Simulation summary

| Formula | Space group | System | Functional | Remark | Result |
|---|---|---|---|---|---|
| PtRhSi2Zn4 | P-6m2, No. 187 | - | r2SCAN | - | colour CIELAB (L*) 73; colour CIELAB (a*) 1; colour CIELAB (b*) -5; colour CIELAB (C*) 5 |
| CdAs2 | I4122 | Se on As's site | r²SCAN+rVV10 with HSE06 band edges | further charges may be stable | transition level above valence band (+1/0) 0.92 eV; transition level below conduction band (+1/0) 0.01 eV |
| Al2DyNi | Cmcm, No. 63 | - | r2SCAN | - | unscreened plasma energy of free electrons 3.94 eV; least unscreened plasma energy over polarisations 3.10 eV; lowest plasmon 14.98 eV; plasmonic quality −ε1/ε2 at 633 nm 0.07; sunlight absorbed by an opaque piece 44 %; daylight through a 10 nm film 24 % |
| zirconium tetrafluoride (ZrF4) | P21/c, No. 14 | Cl(F), 4e site, x = 0.14, y = 0.66, z = 0.52, in the growth limit that most favours the defect | r²SCAN with HSE06 band edges | further charges may be stable | formation energy with Fermi level in mid gap 0.76 eV |
| BaS4Tb2 | Pnma, No. 62 | S(i), under the most favorable growth conditions for the defect | r²SCAN+rVV10 with HSE06 band edges | further charges may be stable | formation energy with Fermi level at valence band top (charge +2) 0.30 eV; formation energy with Fermi level at valence band top (charge +1) 0.69 eV; formation energy with Fermi level at valence band top (charge 0) 0.93 eV; formation energy with Fermi level at valence band top (charge -1) 3.08 eV; formation energy with Fermi level at valence band top (charge -2) 5.10 eV |
| BSSe | P-1, No. 2 | - | r²SCAN+rVV10 | - | volume 22.6 Å³/atom |
| CdGaSbSe | R3m, No. 160 | - | r²SCAN and r²SCAN+rVV10 | - | electronic permittivity 10.2; ionic permittivity 2.66; refractive index 3.19; birefringence 0.187; reflectance below the gap 0.273; electronic polarisability 20.4 Å³ per formula unit |
| Cr2ZrTaO8 | Cmmm | - | r²SCAN+U | - | net magnetic moment 0.42 μB/atom |
| Al2HfRu3 | P-3m1, No. 164 | - | r2SCAN | the magnetic order is undecided | net magnetic moment 0.00 μB/atom |
| Cl8Ga3Rb | C2/m, No. 12 | - | r²SCAN+rVV10 | - | field gradient Vzz (Rb) -4.46 ×10²¹ V/m²; field gradient's asymmetry (Rb) 0.70; quadrupole coupling size (Rb) 14.4 MHz; highest NQR line (Rb) 7.76 MHz |
| Ag2As2Sr | P4/nmm, No. 129 | - | r2SCAN | - | interband ε2 (0.5 eV) 32; interband ε2 (0.75 eV) 26; interband ε2 (1 eV) 14; interband ε2 (1.25 eV) 9.5; interband ε2 (1.5 eV) 5.6; interband ε2 (2 eV) 4.7 |
| Ag2Cl6Li | P21/c, No. 14 | - | HSE06 | - | computed band gap 0.00 eV |